{"formula": "O2Si", "sg": "#1", "xc": "HSE06", "conventional cell volume (12 atoms) [Å³]": 205.6}